Computed values

| compound | symmetry | system | method | remark | result |
|---|---|---|---|---|---|
| cubic magnesium dioxide | - | hole transport | r2SCAN + spin-orbit coupling | - | largest ratio of power factor to scattering time at 300 K 23 ×10¹⁰ W/(m K² s); largest ratio of power factor to scattering time at 600 K 44 ×10¹⁰ W/(m K² s); largest ratio of power factor to scattering time at 900 K 53 ×10¹⁰ W/(m K² s) |
| β-molybdic anhydride | - | conduction-band electrons | HSE06 + spin-orbit coupling | - | largest ratio of power factor to scattering time at 300 K 27 ×10¹⁰ W/(m K² s); largest ratio of power factor to scattering time at 600 K 54 ×10¹⁰ W/(m K² s); largest ratio of power factor to scattering time at 900 K 78 ×10¹⁰ W/(m K² s) |
| Ca$_2$MgMoN$_4$ (calcium magnesium molybdenum nitride) | Pmn2$_1$ | conduction-band electrons | HSE06 + spin-orbit coupling | - | largest ratio of power factor to scattering time at 300 K 11 ×10¹⁰ W/(m K² s); largest ratio of power factor to scattering time at 600 K 26 ×10¹⁰ W/(m K² s); largest ratio of power factor to scattering time at 900 K 36 ×10¹⁰ W/(m K² s) |
| AgBi$_2$InS$_5$ (silver bismuth indium sulfide) | Cmc2$_1$ | conduction-band electrons | r2SCAN + spin-orbit coupling | The undoped crystal's own electrons and holes change the coefficient by 10 μV/K or more up to 10¹⁸ per cm³ at 900 K, and the second set's often at heavier doping and lower temperature too. Those values hang on the gap, and on giving electrons and holes the same relaxation time. r2SCAN usually makes a gap too narrow. HSE06 gives these bands a gap of 1.51 eV | largest ratio of power factor to scattering time at 300 K 5.3 ×10¹⁰ W/(m K² s); largest ratio of power factor to scattering time at 600 K 14 ×10¹⁰ W/(m K² s); largest ratio of power factor to scattering time at 900 K 20 ×10¹⁰ W/(m K² s) |
| Rb2S2 | P-62m | electrons | HSE06 + spin-orbit coupling | - | largest ratio of power factor to scattering time at 300 K 6.8 ×10¹⁰ W/(m K² s); largest ratio of power factor to scattering time at 600 K 26 ×10¹⁰ W/(m K² s); largest ratio of power factor to scattering time at 900 K 49 ×10¹⁰ W/(m K² s) |
| Zn$_4$P$_6$N$_{12}$S | I$\bar{4}$3m | conduction-band electrons | HSE06 + spin-orbit coupling | - | peak τ-scaled power factor σS²/τ at 300 K under the constraint abs(S) ≥ 100 μV K⁻¹ 4.1 ×10¹⁰ W/(m K² s) |
| YAsS | Pnma | hole transport | r2SCAN + spin-orbit coupling | The undoped crystal's own electrons and holes change the coefficient by 10 μV/K or more up to 10¹⁹ per cm³ at 300 K, up to 10¹⁹ at 600 K and up to 10²⁰ at 900 K, and the second set's often at heavier doping and lower temperature too. Those values, of which some even have their sign reversed, hang on the gap, and on giving electrons and holes the same relaxation time. r2SCAN usually makes a gap too narrow | largest ratio of power factor to scattering time at 600 K 61 ×10¹⁰ W/(m K² s); largest ratio of power factor to scattering time at 900 K 85 ×10¹⁰ W/(m K² s) |
| TiSn3O8 | Immm | holes | r2SCAN + spin-orbit coupling | - | largest ratio of power factor to scattering time at 300 K 5.1 ×10¹⁰ W/(m K² s); largest ratio of power factor to scattering time at 600 K 14 ×10¹⁰ W/(m K² s); largest ratio of power factor to scattering time at 900 K 24 ×10¹⁰ W/(m K² s) |
| KLaGeS4 | P21 | electrons | r2SCAN + spin-orbit coupling | - | largest ratio of power factor to scattering time at 300 K 8.3 ×10¹⁰ W/(m K² s); largest ratio of power factor to scattering time at 600 K 16 ×10¹⁰ W/(m K² s); largest ratio of power factor to scattering time at 900 K 19 ×10¹⁰ W/(m K² s) |
| ScAl2F9 | P-3m1 | holes | HSE06 + spin-orbit coupling | - | largest ratio of power factor to scattering time at 300 K 38 ×10¹⁰ W/(m K² s); largest ratio of power factor to scattering time at 600 K 52 ×10¹⁰ W/(m K² s); largest ratio of power factor to scattering time at 900 K 58 ×10¹⁰ W/(m K² s) |
| Ba$_2$SiP$_2$ | P2$_1$/c | hole transport | HSE06 + spin-orbit coupling | - | largest ratio of power factor to scattering time at 300 K 4.4 ×10¹⁰ W/(m K² s); largest ratio of power factor to scattering time at 600 K 11 ×10¹⁰ W/(m K² s); largest ratio of power factor to scattering time at 900 K 17 ×10¹⁰ W/(m K² s) |
| K$_2$Na$_4$Be$_2$O$_5$ (potassium sodium beryllium oxide) | P4$_2$/mnm | hole transport | r2SCAN + spin-orbit coupling | The holes are so heavy that they may hop rather than move in bands, which the calculation assumes | largest ratio of power factor to scattering time at 300 K 14 ×10¹⁰ W/(m K² s); largest ratio of power factor to scattering time at 600 K 12 ×10¹⁰ W/(m K² s); largest ratio of power factor to scattering time at 900 K 9.5 ×10¹⁰ W/(m K² s) |
| niobium trisulphide-I | - | conduction-band electrons | r2SCAN + spin-orbit coupling | The undoped crystal's own electrons and holes change the coefficient by 10 μV/K or more up to 10¹⁹ per cm³ at 600 K and up to 10²⁰ at 900 K, and the second set's often at heavier doping and lower temperature too. Those values hang on the gap, and on giving electrons and holes the same relaxation time. r2SCAN usually makes a gap too narrow. HSE06 gives these bands a gap of 1.09 eV | largest ratio of power factor to scattering time at 300 K 9.0 ×10¹⁰ W/(m K² s); largest ratio of power factor to scattering time at 600 K 27 ×10¹⁰ W/(m K² s); largest ratio of power factor to scattering time at 900 K 51 ×10¹⁰ W/(m K² s) |
| CaSn$_2$O$_5$ (calcium tin oxide) | Cmcm | hole transport | r2SCAN + spin-orbit coupling | - | largest ratio of power factor to scattering time at 300 K 15 ×10¹⁰ W/(m K² s) |
| CaAuScSe3 | P21/m | electrons | HSE06 + spin-orbit coupling | - | largest ratio of power factor to scattering time at 300 K 3.1 ×10¹⁰ W/(m K² s); largest ratio of power factor to scattering time at 600 K 8.2 ×10¹⁰ W/(m K² s); largest ratio of power factor to scattering time at 900 K 14 ×10¹⁰ W/(m K² s) |
| rock-salt lead monoselenide | Fm$\bar{3}$m | conduction-band electrons | HSE06 + spin-orbit coupling | - | peak τ-scaled power factor σS²/τ at 300 K under the constraint abs(S) ≥ 100 μV K⁻¹ 3.6 ×10¹⁰ W/(m K² s); peak τ-scaled power factor σS²/τ at 600 K under the constraint abs(S) ≥ 100 μV K⁻¹ 14 ×10¹⁰ W/(m K² s); peak τ-scaled power factor σS²/τ at 900 K under the constraint abs(S) ≥ 100 μV K⁻¹ 39 ×10¹⁰ W/(m K² s) |